Simulation summary

Task: estimate the DFT (r2SCAN) result for Fe2P-type Pt2Ge (no spin).
Answer: heat of formation -0.4 eV/atom

Q: What does hybrid DFT (HSE06) give for CsTl2CuBr5 in I4/mcm?
A: The calculated smallest direct gap is 0.67 eV.

Q: What does r2SCAN+rVV10 with HSE06 band edges give for a Li substitutional on Zn (Li_{Zn}) in MgZnSe2 in Cm (site 2a at 0.75 0 0.25) (remark: further charges may be stable)?
A: The free-to-bound emission linewidth at 300 K (electron capture in charge state 0) is 0.38 eV.

Task: estimate the r2SCAN+rVV10 result for RaPb5Br12 in C2/m.
Answer: minimum lead–bromine bond distance d_min 3.03 Å and minimum radium–bromine bond distance d_min 3.28 Å

Q: What does DFT (r2SCAN) give for largely disordered PtTl on amorphous HfO2 with 4.5 O/nm² between them (remark: a learned potential made the glass; this method failed its lab check)?
A: The EWF is 5.627 eV.

Task: estimate the DFT (r2SCAN) result for CaY12Co6 in Im-3.
Answer: compression modulus 41 GPa

Task: estimate the r2SCAN+rVV10 result for La3ZnAlSe7 in P63.
Answer: minimum aluminum–selenium bond distance d_min 2.35 Å, minimum zinc–selenium bond distance d_min 2.37 Å and minimum lanthanum–selenium bond distance d_min 2.98 Å

Task: estimate the DFT (r2SCAN) result for Ni6AlSn in P4/mmm.
Answer: rigidity modulus 91.9 GPa, elastic modulus 238 GPa, Poisson coefficient 0.29, density 8.78 g/cm³, incompressibility K 192 GPa and universal anisotropic index 0.80

Task: estimate the DFT (PBEsol) result for Ag4Zn2SiGeSe4Te4 in C2.
Answer: electron band mass 0.05 m₀

Task: estimate the DFT (r2SCAN) result for CoAgGe in Pnma.
Answer: heat of formation 0.2 eV/atom

Task: estimate the r2SCAN+rVV10 result for Cs2BaU2Se7 in I4/mmm.
Answer: conduction-band effective mass parallel to the ab plane 3.7 m₀

Task: estimate the DFT (r2SCAN) result for NpH2 (neptunium dihydride) in Fm-3m.
Answer: σ_abs/V for a small spherical nanoparticle in water at λ = 400–700 nm 22 μm²/μm³ and σ_abs/V for a small spherical nanoparticle in water at λ = 700–1350 nm 9.1 μm²/μm³

Task: estimate the r2SCAN+U result for CaVF5 in C2/c.
Answer: specific heat at constant volume at 298 K 0.784 J/(g K)

Q: What does DFT (r2SCAN) give for amorphous Zr50Cu50 (remark: a learned potential made the glass)?
A: The harmonic lattice specific heat CV at 100 K is 0.225 J/(g K), the harmonic lattice specific heat CV at 150 K is 0.271 J/(g K), the harmonic lattice specific heat CV at 200 K is 0.292 J/(g K), the harmonic lattice specific heat CV at 250 K is 0.302 J/(g K), the harmonic lattice specific heat CV at 300 K is 0.308 J/(g K) and the harmonic lattice specific heat CV at 400 K is 0.314 J/(g K).

Task: estimate the DFT (r2SCAN) result for CuV3O9 in C2/c.
Answer: volume per atom 15 Å³/atom

Task: estimate the DFT (r2SCAN) result for Sr2AgSn8 in P4/mmm.
Answer: C11 59.2 GPa, C12 35.5 GPa, C13 40.8 GPa, C33 67.6 GPa, C44 19.0 GPa and C66 16.8 GPa

Task: estimate the DFT (r2SCAN) result for Er5Au2Bi(101) in I4/mcm (outermost layer Er, subsurface Er and Er).
Answer: E_vac − EF 3.0 eV

Task: estimate the hybrid DFT (HSE06) result for K3Zn2PtO6 in C2/m.
Answer: largest magnitude of the magnetisation integrated over one Pt-centred atomic sphere 0.33 μB and largest magnitude of the magnetisation integrated over one O-centred atomic sphere 0.10 μB

Q: What does DFT (r2SCAN) give for GaAl in P-1?
A: The g(EF) is 0.37 per eV per atom.

Task: estimate the DFT (PBEsol) result for MgZr2Mo in P4/mmm (+1.5% uniaxial strain along [001]).
Answer: volume per atom 20 Å³/atom

Task: estimate the r2SCAN+rVV10 result for KH2SeI in Pmma.
Answer: K 3p orbital occupancy per atom 6.0, occupied K 3p band center relative to the valence band maximum -12.52 eV, H 1s orbital occupancy per atom 0.7, occupied H 1s band center relative to the valence band maximum -4.44 eV, Se 4p orbital occupancy per atom 4.4 and I 5p orbital occupancy per atom 5.7

Q: What does r2SCAN+U give for KPuSnCl6 in P42nm?
A: The VBM offset between the two spin channels is 0.60 eV and the width of the fully spin-polarized energy window above the CBM is 1.52 eV.

Task: estimate the DFT (r2SCAN) result for Ti3Fe2Sn3 in P-62m.
Answer: EFG tensor eigenvalue Vzz for Ti 4.21 ×10²¹ V/m², EFG asymmetry (Ti) 0.14, size of the Ti NMR quadrupolar coupling CQ 25.1 MHz, frequency of the uppermost Ti NQR line 5.38 MHz, EFG tensor eigenvalue Vzz for Fe -1.40 ×10²¹ V/m² and EFG asymmetry (Fe) 0.00

Task: estimate the HSE06 with spin–orbit coupling result for conduction-band electrons in BiZnF5 in C2/c.
Answer: maximum PF/τ at 300 K 8.3 ×10¹⁰ W/(m K² s), maximum PF/τ at 600 K 17 ×10¹⁰ W/(m K² s) and maximum PF/τ at 900 K 20 ×10¹⁰ W/(m K² s)

Task: estimate the CHGNet 0.3.0 (machine-learned potential) result for Pd2AgZn in Fm-3m (at 16 GPa).
Answer: lowest zone-center optical phonon frequency (negative if imaginary) 149.0 1/cm

Q: What does hybrid DFT (HSE06) give for As on N's site next to interstitial F in wurtzite GaN in P63mc (remark: As_N–F_i can rearrange into a lower defect; the host may rearrange around As_N–F_i(+3); F_i can rearrange into a lower defect)?
A: The complex binding energy ((As_{N}-F_{i})³⁺ from As_{N}¹⁺ + F_{i}¹⁺ + h⁺, positive = bound) is 2.71 eV.

Task: estimate the DFT (PBEsol) result for Cs2IF in P4/mmm.
Answer: volume per atom 46 Å³/atom

Task: estimate the r2SCAN with spin–orbit coupling result for AgPSe in Pnma (remark: The undoped crystal's own electrons and holes change the coefficient by 10 μV/K or more up to 10²⁰ per cm³ at 300 K, up to 10²⁰ at 600 K and up to 10²¹ at 900 K, and the second set's often at heavier doping and lower temperature too. Those values, of which some even have their sign reversed, hang on the overlap, and on giving electrons and holes the same relaxation time. r2SCAN can close a real gap).
Answer: undoped c-axis Seebeck coefficient at 600 K 38 μV K⁻¹ and undoped c-axis Seebeck coefficient at 900 K 53 μV K⁻¹

Task: estimate the DFT (PBEsol) result for Ta2SnO6(010) in C2/m (5.8 Å film).
Answer: E_surf 0.8 J/m²

Q: What does r2SCAN+rVV10 give for HoAgTe2 in P-421m?
A: The hole effective mass mh* in the (001) plane is 0.49 m₀ and the c-axis hole effective mass is 0.35 m₀.

Q: What does DFT (r2SCAN) give for Ba2Sn3 in Cmce?
A: The mean imaginary part of the interband dielectric function from 800 to 2500 nm is 22.

Q: What does DFT (r2SCAN) give for Mg5AuIn in P4/mmm?
A: The CIE L* is 87, the a* is 4, the CIELAB yellow-blue coordinate b* is -4 and the chroma (C*ab) is 5.